Calculated properties

[DFT-r2SCAN] Al3Ta2Zn3 (space group Pmmm, No. 47): volume of the unit cell = 120.7 Å³, number of atoms in the cell = 8
[DFT-PBEsol] CdCuSr2 (space group R3m, No. 160): volume of the conventional unit cell (hexagonal axes, Z = 3) = 410.1 Å³
[DFT (LDA)] rutile O2Ru: unit-cell volume (Z = 2) = 60.43 Å³
[DFT-HSE06] Ga5InN6 (space group C2, No. 5): volume of the conventional unit cell = 287.7 Å³, number of formula units Z = 2, volume per atom = 11.99 Å³
[DFT (LDA)] H6KRuY (space group F-43m, No. 216): unit cell volume (Z = 4) = 362.8 Å³
[DFT-r2SCAN] Ba2H6NaTc (space group Fm-3m, No. 225): volume of the unit cell = 544.8 Å³, number of formula units Z = 4
[DFT-PBEsol] Br2I4Li5Na (space group Cmmm, No. 65): conventional cell volume (Z = 2) = 599.8 Å³
[DFT-PBEsol] AuSb2Sn2 (space group C2/c, No. 15): cell volume V = 502.1 Å³, number of formula units Z = 4
[DFT-r2SCAN] CaNdTe2 (space group P4/nmm, No. 129): cell volume = 257.2 Å³, number of atoms in the cell = 8, volume per atom = 32.15 Å³
[DFT-r2SCAN] Cs2NbF6 (space group P-3m1): conventional cell volume = 173.4 Å³, number of formula units Z = 1, volume per atom = 19.27 Å³
[DFT-r2SCAN] La2PtNiN (space group P4/mmm): conventional cell volume (5 atoms) = 98.39 Å³
[DFT-PBEsol] MnS (space group R-3m, No. 166): unit cell volume (hexagonal axes, Z = 3) = 95.61 Å³
[r2SCAN+rVV10] Ge15In16RuTe48 (space group P31m, No. 157): unit-cell volume (80 atoms) = 2542 Å³
[DFT-r2SCAN] Li2Y2SiS6 (space group Cc): unit cell volume = 973.6 Å³, number of atoms in the cell = 44, volume per atom = 22.13 Å³
[DFT-PBEsol] Ba2FInO3 (space group P4/nmm, No. 129): unit cell volume = 239.7 Å³, number of formula units Z = 2, volume per atom = 17.12 Å³
[DFT-r2SCAN] Ga2Ni3Sn (space group P-6m2, No. 187): volume of the conventional unit cell = 89.82 Å³, number of formula units Z = 1, volume per atom = 14.97 Å³
[r2SCAN+U] Li7Co4O12 (space group C2): unit cell volume = 380.4 Å³, number of atoms in the cell = 46, volume per atom = 8.270 Å³
[r2SCAN+rVV10] cubic antiperovskite Ba3NSb: cell volume (Z = 1) = 164.5 Å³
[DFT-r2SCAN] P2Ru2Y (space group Fmmm, No. 69): cell volume = 311.1 Å³, number of atoms in the cell = 20
[r2SCAN+rVV10] CaNiO (space group P42/mmc, No. 131): unit-cell volume (Z = 2) = 85.33 Å³
[DFT (LDA)] GeMg4O4Se4Sn (space group Cm, No. 8): conventional cell volume = 560.9 Å³, number of atoms in the cell = 28, volume per atom = 20.03 Å³
[DFT-r2SCAN] C2Zr3 (space group Fddd, No. 70): cell volume (80 atoms) = 1259 Å³
[r2SCAN+rVV10] BaPaRb2S4 (space group P2/m, No. 10): unit cell volume (Z = 1) = 249.5 Å³
[DFT-r2SCAN] Hf3Ni2Ta (space group Fmm2, No. 42): unit cell volume (24 atoms) = 408.1 Å³, volume per atom = 17.01 Å³
[DFT-r2SCAN] SiAl2C (space group R-3m): unit cell volume (hexagonal axes) = 170.1 Å³, number of atoms in the cell = 12
[DFT-r2SCAN] O6PaPb2Sc (space group R3, No. 146): volume of the unit cell (hexagonal axes) = 453.6 Å³, number of atoms in the cell = 30, volume per atom = 15.12 Å³
[DFT-r2SCAN] Hf5ZrN5 (space group C2/m): cell volume V (22 atoms) = 279.0 Å³
[r2SCAN+rVV10] Sc3GaN2 (space group P63/mmc): volume of the conventional unit cell (12 atoms) = 169.8 Å³, volume per atom = 14.15 Å³
[rigid-ion Morse (force field)] clinopyroxene GeMgO3 (space group C2/c, No. 15): unit cell volume = 464.2 Å³, number of atoms in the cell = 40, volume per atom = 11.61 Å³
[MACE-MPA-0 (machine-learned potential)] CoFe3Mn3 (space group Cm, No. 8): conventional cell volume (Z = 2) = 150.0 Å³
[DFT-r2SCAN] IrNi5 (space group Cm): unit cell volume (12 atoms) = 135.8 Å³, volume per atom = 11.32 Å³
[DFT-PBEsol] Hg4MgSe4Te2Zn (space group Cm, No. 8): cell volume (Z = 2) = 696.5 Å³